Simulation summary

diamond-cubic C, C-vacancy-assisted migration of C-site N, 1- charge state, unpaired electrons: 2 by DFT-r2SCAN (remark: If the spin changes on the way, to 0 unpaired electrons, the barrier in r2SCAN could be as low as 5.76 eV; If the spin changes on the way, to 0 unpaired electrons, the barrier in HSE06 could be as low as 6.05 eV, or lower if opposite spins part) -> Em (3D) 6.58 eV, energy of the highest saddle point for an impurity jump 4.74 eV
Ca7ZrIrZn in Cmcm, wavelength: 633, thickness: 10 by DFT-r2SCAN -> smallest principal plasma frequency ħω_p 1.22 eV, intermediate-to-maximum principal plasma frequency ratio 0.84, reflectivity R(λ = 633 nm) 63 %, localized surface plasmon resonance quality factor −ε1/ε2 at 633 nm 0.96, CIELAB lightness 81, a* -3
Zr2Pd3Zn2 in C2/m by DFT-r2SCAN -> abs. cross section per particle volume (small sphere in water, 400–700 nm) 17 μm²/μm³, abs. cross section per particle volume (small sphere in water, 700–1350 nm) 5.5 μm²/μm³
Ba8Sc2Cr4Hf5V2As2O20 in P4/mmm, double counting: following, bands: pbesol, kelvin: 600 by PBEsol+DMFT at 600 K -> magnetic-ion contribution to the states at the poorer edge of the DMFT gap (0 if there is no gap or a wide band sets it) 0.00 %
CdSiAs2(110) (I-42d)/RbSmSe2(10-11) (R-3m) heterostructure by r2SCAN+rVV10 with HSE06 band edges (remark: 4f levels left out) -> valence-band offset (film minus the substrate) 1.05 eV, conduction-band offset (film minus the substrate) -0.0115 eV
α-NaFeO2-type SrHfN2 in R-3m, +2% biaxial strain in the (0001) plane by HSEsol -> theoretical minimum direct band gap 1.760 eV
ZrTiGe in P-62m by DFT-r2SCAN -> elastic stiffness C11 254 GPa, elastic stiffness C12 71.9 GPa, elastic stiffness C13 102 GPa, elastic stiffness C33 189 GPa, elastic stiffness C44 103 GPa
Rb2AgBi in Cmcm by r2SCAN shifted to the HSE06 gap + spin-orbit coupling -> theoretical absorption threshold measured from the band-gap energy 0.39 eV, energy at which direct absorption first reaches 10 per micrometre 1.87 eV, coefficient of direct absorption for 589 nm light 28 per μm, maximum theoretical PV efficiency for a 0.5-micrometer-thick absorber (direct absorption only) 22.3 %